DFT results

BaMg2P2O8 in P-3 was studied in SevenNet-0 (machine-learned potential) (remark: without LO-TO splitting), where its top optical phonon equals 1136 cm-1.
Within DFT-HSE06, Eu2GdUO6 in Fm-3m is found to have a calculated least direct gap of 3.00 eV.
Within DFT-r2SCAN, ordered Sr0.25Ca0.75S in Cmmm is found to have an electron density of states mass of 0.89 m_e, an effective density of conduction states at 300 K of 2.1e+19 per cm³, a distance to the next conduction band of 0.02 eV, a hole mass of 0.90 m_e, a hole density of states mass of 1.6 m_e and an effective density of valence states at 300 K of 5.2e+19 per cm³.
Sc4Nb2Sn3C3 in C2/c was studied in DFT-r2SCAN, where its states at the Fermi level equals 0.37 per eV per atom.
Within r2SCAN+U, Y2VO5 in C2/c is found to have a bulk modulus of 96 GPa.
Within r2SCAN+U, Na2NiO2 in Cmc21 (calculated at 300 K) is found to have a frequency below which heat is carried (50%) of 117 cm-1 and a frequency below which heat is carried (90%) of 263 cm-1.
Rb2ReCl6 in Fm-3m (on the lattice of K2ReCl6) was studied in SCAN, where its net moment equals 0.3 μB/atom.
Within DFT-r2SCAN, LaIr2SnSb in P4/nmm (remark: metallic, and in good metals electrons carry most of the heat) is found to have a bulk over shear modulus of 3.25, a longitudinal sound speed of 4.15 km/s, a transverse sound speed of 1.94 km/s, a mean sound speed of 2.18 km/s, a Debye temperature of 233 K and a minimum lattice thermal conductivity of 0.57 W/(m K).